We ran optB86b-vdW on tetragonal RaGa2Cl8 (P422, tetragonal) and found that its conventional cell volume is 359.6 Å³, its number of formula units Z is 1 and its volume per atom is 32.69 Å³.
When SrPdPb (Pnma) is calculated with DFT-r2SCAN, the unit-cell volume (Z = 4) is 312.8 Å³ and the volume per atom is 26.07 Å³.
We ran DFT-PBEsol on ScZnAlO4 (Imma) and found that its conventional cell volume is 296.6 Å³ and its number of atoms in the cell is 28.
When tetragonal Zr2RhH2 (I4/mmm, tetragonal) is calculated with DFT-r2SCAN, the volume of the conventional unit cell is 125.9 Å³ and the number of atoms in the cell is 10.
We ran r²SCAN+D4 on In3Ga2P2Sb3 (R3m) and found that its cell volume V (hexagonal axes) is 857.4 Å³ and its number of atoms in the cell is 30.
We ran DFT-PBEsol on In4AlP5 (Imm2) and found that its volume of the conventional unit cell (20 atoms) is 485.7 Å³ and its volume per atom is 24.28 Å³.
We ran DFT-HSE06 on tetragonal Rb2KPdCl2F4 (I4/m, tetragonal) and found that its conventional cell volume (20 atoms) is 459.1 Å³ and its volume per atom is 22.95 Å³.
We ran DFT-r2SCAN on orthorhombic RbTiCdAs2 (Cmmm, orthorhombic) and found that its volume of the conventional unit cell is 1126 Å³ and its number of atoms in the cell is 40.
When zinc-blende SiGe is calculated with GFN1-xTB (tight binding), the cell volume V is 185.1 Å³, the number of formula units Z is 4 and the volume per atom is 23.14 Å³.
We ran revM06 on trigonal MgH2CdO2Cl2 (P3m1, trigonal) and found that its unit-cell volume is 112.1 Å³ and its number of formula units Z is 1.
When AlB2-type HfB2 (P6/mmm) is calculated with SCAN, the unit cell volume (3 atoms) is 29.21 Å³.
We ran DFT-PBEsol on orthorhombic Cs3KI4 (Cmmm, orthorhombic) and found that its cell volume V is 842.0 Å³ and its number of formula units Z is 2.
We ran DFT-r2SCAN on monoclinic ZrPd5 (C2/m, monoclinic) and found that its unit cell volume is 188.4 Å³, its number of atoms in the cell is 12 and its volume per atom is 15.70 Å³.
When orthorhombic CuGe2 (Fmmm, orthorhombic) is calculated with PET-OMat-S (machine-learned potential), the unit cell volume (24 atoms) is 390.4 Å³.
When monoclinic ZnAl2GeN4 (Pm, monoclinic) is calculated with DFT-HSE06, the conventional cell volume is 87.19 Å³ and the number of formula units Z is 1.
When rhombohedral Li2Pd2Sb (R-3m, rhombohedral) is calculated with DFT-PBE, the unit-cell volume (hexagonal axes) is 240.8 Å³ and the number of atoms in the cell is 15.